| Compound | Symmetry | Theory | Remark | Energy relative to the composition-weighted average of PbAs2O6 and PbSb2O6 in their P-31m forms [meV per atom] |
|---|---|---|---|---|
| PbSbAsO6 | P312 | PBE0 | doubtful: it includes the strain energy of another functional's geometry | 14.74 |